r²SCAN+rVV10 gives Y5InSe4 [I4/m, tetragonal] a unit cell volume of 498.8 Å³, a number of formula units Z of 2 and a volume per atom of 24.94 Å³.

DFT-PBEsol gives Ta4FeCo [I422, tetragonal] a unit cell volume of 181.5 Å³ and a number of atoms in the cell of 12.

DFT-PBE predicts that Ta3BAs2 [P63/mmc, hexagonal] has a unit cell volume of 189.4 Å³ and a number of atoms in the cell of 12.

DFT-r2SCAN gives Y3Mg2Sn3 [P63/mcm] a unit cell volume (Z = 2) of 426.6 Å³.

r²SCAN+rVV10 predicts that Bi4TaO4(AsO4)3 [P-4] has a unit cell volume of 306.5 Å³, a number of atoms in the cell of 24 and a volume per atom of 12.77 Å³.

DFT-r2SCAN predicts that CsKO [F-43m] has a unit cell volume of 313.8 Å³ and a number of atoms in the cell of 12.

DFT-r2SCAN gives Ba4NiAsO8 [Cmmm, orthorhombic] a unit cell volume (28 atoms) of 414.8 Å³.

HISS+SOC predicts that BaPtP2 [P2/m] has a unit cell volume of 92.66 Å³ and a number of formula units Z of 1.

SevenNet-l3i5 (machine-learned potential) predicts that Cs2K2OCl2 [I4/mmm, tetragonal] has a unit cell volume of 484.5 Å³ and a number of atoms in the cell of 14.

DFT-PBEsol gives half-Heusler TbNiSb [F-43m, cubic] a unit cell volume (12 atoms) of 247.2 Å³.

r²SCAN+rVV10 gives ordered In0.25Ga0.75As [P-43m, cubic] a unit cell volume (8 atoms) of 190.8 Å³.

DFT (LDA) predicts that Ga2SeSTe [Cc, monoclinic] has a unit cell volume (Z = 4) of 517.7 Å³.

PBE+D3 gives auricupride (AuCu3) a unit cell volume (Z = 1) of 51.21 Å³ and a volume per atom of 12.80 Å³.

MACE-MPA-0 (machine-learned potential) gives Rh4Pd [Immm, orthorhombic] a unit cell volume of 143.6 Å³ and a number of formula units Z of 2.

DFT-PBEsol gives Mg3Sb2 [P-3m1] a unit cell volume of 128.6 Å³ and a number of formula units Z of 1.

DFT-PBEsol predicts that ordered Ge0.5Si0.5O2 [P-6m2, hexagonal] has a unit cell volume of 227.0 Å³, a number of atoms in the cell of 12 and a volume per atom of 18.92 Å³.

r²SCAN+rVV10 predicts that BiSc3F6 [Cmcm, orthorhombic] has a unit cell volume of 734.4 Å³ and a number of formula units Z of 4.

DFT-r2SCAN gives In3O [R-3c] a unit cell volume (hexagonal axes, Z = 6) of 489.9 Å³.

DFT-r2SCAN gives RbLu(NH2)4 [C2/c, monoclinic] a unit cell volume (56 atoms) of 632.2 Å³ and a volume per atom of 11.29 Å³.

DFT-HSE06 predicts that scheelite-type CaSeO4 has a unit cell volume of 301.1 Å³ and a number of formula units Z of 4.

PET-OMAD-S (machine-learned potential) gives ordered PbTe0.75Se0.25 [Pm-3m, cubic] a unit cell volume of 258.6 Å³ and a number of atoms in the cell of 8.

r²SCAN+U predicts that BaSr15Cu8O24 [C2] has a unit cell volume of 1407 Å³ and a number of atoms in the cell of 96.

DFT-r2SCAN gives YCu3S3 [R-3, rhombohedral] a unit cell volume (hexagonal axes) of 733.7 Å³ and a number of atoms in the cell of 42.

r²SCAN+rVV10 predicts that HgBe7Te8 [C2, monoclinic] has a unit cell volume (32 atoms) of 761.3 Å³.

DFT-PBEsol predicts that TiMo [Amm2, orthorhombic] has a unit cell volume (16 atoms) of 248.1 Å³.

DFT-r2SCAN predicts that CsNaCaSiO4 [I-4] has a unit cell volume (16 atoms) of 259.2 Å³.

DFT-PBE gives Ni3RuSi8 [Pm-3m, cubic] a unit cell volume (Z = 1) of 165.8 Å³ and a volume per atom of 13.82 Å³.

DFT (LDA) gives SrHg [Pm-3m, cubic] a unit cell volume of 57.11 Å³ and a number of atoms in the cell of 2.

PET-OMAD-S (machine-learned potential) gives Ru3OsAl8 [Immm] a unit cell volume of 328.6 Å³, a number of formula units Z of 2 and a volume per atom of 13.69 Å³.

DFT-r2SCAN predicts that SrAg2Zn10 [Fmmm, orthorhombic] has a unit cell volume (52 atoms) of 871.0 Å³.

DFT-PBEsol gives Mo5Ag2 [C2/m, monoclinic] a unit cell volume (Z = 2) of 219.8 Å³.

PBE+U gives K6PbNiO5 [P-1, triclinic] a unit cell volume of 598.0 Å³ and a number of formula units Z of 2.